At the PBEsol+DMFT level, the Nb_Sn defect in ordered chalcopyrite zinc tin phosphide (substituted fraction x = 1/8) shows a largest lasting moment of a d shell in the paramagnet of 0.890 μB and a largest instantaneous moment of a d shell of 1.819 μB.
At the PBEsol+DMFT level, epsilon-Ti2N in P42/mnm shows a largest lasting moment of a d shell in the paramagnet of 0.080 μB, a largest instantaneous moment of a d shell of 1.562 μB and a mass enhancement of the quasiparticles of 1.182.
At the PBEsol+DMFT level, Sn substituting for V in MnBiVO5 in P-1 (1 in 4) shows a largest lasting moment of a d shell in the paramagnet of 4.822 μB and a largest instantaneous moment of a d shell of 4.841 μB.
At the PBEsol+DMFT level, Co2PtNi9 in P4/mmm shows a largest lasting moment of a d shell in the paramagnet of 1.400 μB and a largest instantaneous moment of a d shell of 1.790 μB.